Calculated properties

Task: estimate the r2SCAN+rVV10 result for La2AsS [R-3m].
Answer: spectral reflectance R(λ) at 450 nm 28 %, spectral reflectance R(λ) at 550 nm 26 %, spectral reflectance R(λ) at 633 nm 17 % and spectral reflectance R(λ) at 650 nm 15 %

Q: What does r2SCAN+rVV10 give for non-crystalline La0.76Ba0.18Hf0.06Ox (remark: a learned potential made the glass)?
A: The high-frequency relative permittivity (ε∞) is 4.15 and the static dielectric constant ε0 is 24.8.

Q: What does DFT (r2SCAN) give for MgAl6O10 [Cm]?
A: The elastic stiffness C46 is -45.7 GPa.

Q: What does DFT (r2SCAN) give for CsO2Sm [P63/mmc, no. 194]?
A: The energy spacing of the two uppermost valence bands is 0.01 eV.

Q: What does DFT (PBEsol) give for Nb3Al3Si2C4 [P-3m1]?
A: The electronic density of states near the Fermi level (within about 0.4 eV) is 0.327 states/eV per atom, the Hill-averaged shear modulus GH is 79.25 GPa, the aggregate Young's modulus Y (VRH) is 207.6 GPa, the C11 is 343.9 GPa, the C12 is 104.4 GPa and the C13 is 105.3 GPa.

Task: estimate the r2SCAN+rVV10 result for C32H16CuF12N8Sb2 [P-1].
Answer: partial DOS of F 2p states at EF per eV and F atom 0.001

Task: estimate the DFT (r2SCAN) result for Y2NiPt [Amm2].
Answer: average Bader volume of Y 16.1 Å3, average Bader volume of Ni 23.1 Å3 and average Bader volume of Pt 29.7 Å3

Task: estimate the DFT (r2SCAN) result for scheelite-type YVO4 [I41/a] (at 600 K).
Answer: κL ∥ a (within one 100 nm grain) 3.5 W m-1 K-1, intragrain lattice thermal conductivity along b for a grain size of 100 nm 3.5 W m-1 K-1 and κL along c in a single 100 nm grain 3.0 W m-1 K-1

Q: What does DFT (r2SCAN) give for BP [R-3m] (at 600 K)?
A: The phonon frequency below which 50% of the heat is carried is 208 1/cm and the phonon frequency below which 90% of the heat is carried is 360 1/cm.

Task: estimate the DFT (r2SCAN) result for Cu4GeZn2 [Cmmm, no. 65].
Answer: ΔHf 0.06 eV atom⁻¹

Q: What does r2SCAN+U+rVV10 give for Br8Cu2KTc [P-1, no. 2]?
A: The average K Bader charge is 0.87 e, the average Cu Bader charge is 0.67 e, the average Tc Bader charge is 1.41 e and the average Br Bader charge is -0.45 e.

Q: What does r2SCAN+rVV10 give for Cs3ErSc2Te6 [C2/m, no. 12]?
A: The CBM effective mass is 0.56 m_e.

Q: What does DFT (r2SCAN) give for B19 AuTi [Pmma, no. 51]?
A: The mass density is 12.1 g/cc.

Task: estimate the G₀W₀@r2SCAN+U result for CuPdO2 [P2/m] (start: r²SCAN+U).
Answer: conduction band edge spin splitting (G0W0 on r2SCAN+U) 0.00 eV and quasiparticle spin splitting of the VB edge in r²SCAN+U-based G_0W_0 0.00 eV

Task: estimate the r2SCAN+rVV10 result for a LaPd3(100) (Pm-3m)/MnTe(10-10) (P63/mmc) stack (remark: this method failed a lab check: work of separation).
Answer: work of separation 2.10 J/m^2

Task: estimate the r2SCAN+U result for Ag2CuF6Hg [P21/c, no. 14].
Answer: μ0M 0.083 T

Q: What does DFT (r2SCAN) give for the (110) surface of GaNb36Si23 [Pmm2, no. 25]?
A: The surface energy σ is 2.19 J/m^2.

Task: estimate the DFT (r2SCAN) result for a neutral Sc interstitial in Sc5Pd2As [Fmmm] (32-atom cell, from the pure elements).
Answer: formation enthalpy 3.07 eV

Q: What does DFT (r2SCAN) give for AlCaSn2 [I4/mmm, no. 139]?
A: The nearest-neighbour bond length d(Al–Sn) is 2.81 angstrom, the shortest Sn–Sn bond length is 3.04 angstrom and the nearest-neighbour bond length d(Ca–Sn) is 3.27 angstrom.

Task: estimate the DFT (r2SCAN) result for LaRuRhAs2 [I-4m2].
Answer: real part of the dielectric function at 633 nm 3.8 and ε2 at 633 nm 18

Q: What does r2SCAN+rVV10 give for Ba3Cl3N [C2/m, no. 12]?
A: The electron DOS effective mass is 0.47 m_e, the conduction-band effective DOS at room temperature is 8.1e+18 cm⁻³, the energy separation between the two lowest conduction bands is 0.84 eV, the hole eff. mass is 9.9 m_e, the hole density-of-states effective mass is 7.0 m_e and the effective density of states in the valence band at room temperature is 4.7e+20 cm⁻³.

Q: What does hybrid DFT (HSE06) give for Ba2Na3NpS6 [C2/m, no. 12]?
A: The calculated bandgap is 1.85 eV.

Q: What does PET-OMat-S (machine-learned potential) give for S8Ta9 [P1, no. 1]?
A: The cell volume per atom is 18.1 Å³ per atom.

Q: What does DFT (r2SCAN) give for Mg2ZrGeO6 [R3]?
A: The orientationally averaged effective hole mass (harmonic average) is 2.714 m_e, the Hill-averaged shear modulus GH is 105.5 GPa, the aggregate Young's modulus Y (VRH) is 267.8 GPa, the C11 is 344.3 GPa and the C12 is 133.6 GPa.

Task: estimate the DFT (r2SCAN) result for Ga3Ru4Sc [Pmmm, no. 47] (remark: the magnetic order is undecided).
Answer: magnetic moment per atom 0.14 Bohr magnetons per atom

Task: estimate the DFT (r2SCAN) result for CaCu4P2 [P42/mnm, no. 136].
Answer: square root of the c-axis mean-square displacement (MSD) of Ca at 298 K 0.078 angstrom, u_rms,⊥c(Ca, 298 K) 0.077 angstrom, square root of the c-axis mean-square displacement (MSD) of Cu at 298 K 0.092 angstrom, u_rms,⊥c(Cu, 298 K) 0.091 angstrom, square root of the c-axis mean-square displacement (MSD) of P at 298 K 0.070 angstrom and u_rms,⊥c(P, 298 K) 0.078 angstrom

Q: What does MACE-MPA-0 (machine-learned potential) give for Ca2GaInNP [Imm2, no. 44]?
A: The cell volume per atom is 21.0 Å³ per atom.

Task: estimate the r2SCAN+rVV10 result for non-crystalline Ta0.74Ge0.26O2.37 (remark: a learned potential made the glass; this method failed its lab check; its conductivities tend to be low).
Answer: AF thermal conductivity at room temperature 0.638 W m-1 K-1 and thermal diffusivity α at room temperature 0.297 mm²/s

Task: estimate the r2SCAN+rVV10 result for C12H24Br2N6S3Zn [R3, no. 146].
Answer: Pugh ratio (K/G) 2.19, compressional wave velocity 3.69 km s⁻¹, vt 1.96 km s⁻¹, mean sound velocity vm 2.19 km s⁻¹, Debye temperature 296 K and minimum lattice thermal conductivity κ_min 0.87 W m-1 K-1

Q: What does DFT (r2SCAN) give for Fe2NpSi2 [I4/mmm, no. 139]?
A: The 3p orbital population per Si atom (occupied states) is 3.0 and the barycentre of the filled part of the Si 3p band referenced to the Fermi energy is -3.30 eV.

Q: What does DFT (r2SCAN) give for YNiIrSi2 [I-4m2]?
A: The partial DOS of Y 4d states at EF per eV and Y atom is 0.45, the partial DOS of Ni 3d states at EF per eV and Ni atom is 0.34, the partial DOS of Ir 5d states at EF per eV and Ir atom is 0.35 and the partial DOS of Si 3p states at EF per eV and Si atom is 0.18.

Q: What does DFT (r2SCAN) give for AgPt2Zn6 [C2/m, no. 12]?
A: The ΔHf is -0.34 eV atom⁻¹.